First-principles data

With PBEsol+DMFT, we obtain for Co₄Ni₃Cu in P2/m, No. 10 an electronic specific heat coefficient of 141.28 mJ/(mol K²).

With PBEsol+DMFT, we obtain for the (110) surface of VRhSb in F-43m (6.4 Å film) an electronic specific heat coefficient of 36.69 mJ/(mol K²).

Calculations on V2CO in P63/mmc (+2.4% shear strain between [0001] and [1-100]) with PBEsol+DMFT yield an electronic specific heat coefficient of 6.092 mJ/(mol K²).

With PBEsol+DMFT, we obtain for Ti₄WCu₃ in P4/mmm, No. 123 an electronic specific heat coefficient of 47.552 mJ/(mol K²).

Calculations on PtCo₃Ni in R3m, No. 160 with PBEsol+DMFT yield an electronic specific heat coefficient of 68.80 mJ/(mol K²).

With PBEsol+DMFT, we obtain for ScNi in Pm3̄m, No. 221 an electronic specific heat coefficient of 3.678 mJ/(mol K²).

Calculations on Ta₁₅Ru in Pm3̄m, No. 221 (under 10 GPa) with PBEsol+DMFT yield an electronic specific heat coefficient of 43.55 mJ/(mol K²).

Calculations on TiMoSSe₃ in P3m1, No. 156 (biaxially strained by +1.6% in the (0001) plane, cell otherwise fixed) with PBEsol+DMFT yield an electronic specific heat coefficient of 3.474 mJ/(mol K²).